According to r²SCAN+rVV10, monoclinic manganese titanium selenide MnTiSe5 (P21/m) has a volume of the unit cell (14 atoms) of 303.8 Å³.
At the r2SCAN level, Zn3ScN3 (P63/mmc) shows a cell volume of 159.5 Å³, a number of atoms in the cell of 14 and a volume per atom of 11.39 Å³.
According to PET-OMat-S (machine-learned potential), monoclinic tantalum ruthenium phosphide Ta3Ru3P2 (Pm) (remark: doubtful: it relaxed to a cell whose proportions differ from the given one's by over 8%) has a volume of the unit cell of 123.9 Å³ and a number of formula units Z of 1.
At the PET-OMAD-S (machine-learned potential) level, chalcopyrite cadmium silicon arsenide (I-42d) shows a unit cell volume of 379.8 Å³, a number of atoms in the cell of 16 and a volume per atom of 23.74 Å³.
At the rev-vdW-DF2 level, rhombohedral lead bismuth gold sulfide PbBiAuS3 (R3m) shows a unit cell volume (hexagonal axes, 18 atoms) of 504.9 Å³.
At the WC level, tetragonal LiCdPO4 (I-4) shows a unit cell volume of 188.3 Å³ and a number of formula units Z of 2.
According to MACE-MPA-0 (machine-learned potential), MgCo5O6 (Cm) has a conventional cell volume (24 atoms) of 296.6 Å³.
At the r2SCAN level, monoclinic Cu2CdSiTeS3 (Cm) shows a conventional cell volume (Z = 2) of 337.6 Å³.
At the HSE06 level, cubic barium zirconium oxide Ba6ZrO8 (Fm-3m) shows a unit-cell volume (Z = 4) of 1241 Å³ and a volume per atom of 20.69 Å³.
At the LAK level, tetragonal vanadium silicide V7Si (I4/mmm) shows a volume of the unit cell of 218.8 Å³ and a number of atoms in the cell of 16.
According to r2SCAN, trigonal Cd3Mg3S2Se4 (P3m1) has a unit cell volume of 316.0 Å³ and a number of formula units Z of 1.
According to SevenNet-0 (machine-learned potential), cubic yttrium orthoferrite (YFeO3) (Pm-3m) has a conventional cell volume of 58.72 Å³ and a number of atoms in the cell of 5.
At the PET-OMat-S (machine-learned potential) level, orthorhombic ordered Ga0.8Al0.2As0.4P0.6 (Imm2) shows a cell volume V of 438.9 Å³ and a number of atoms in the cell of 20.
According to MACE-MPA-0 (machine-learned potential), tetragonal barium cobalt boride BaCo2B2 (I4/mmm) has a unit cell volume of 155.7 Å³ and a number of atoms in the cell of 10.
At the PBE level, rhombohedral gallium aluminum arsenide GaAl4As5 (R3m) shows a unit cell volume (hexagonal axes) of 707.7 Å³ and a number of formula units Z of 3.
At the r2SCAN level, rhombohedral silver orthoborate (Ag3BO3) (R32) shows a unit cell volume (hexagonal axes, Z = 3) of 280.6 Å³.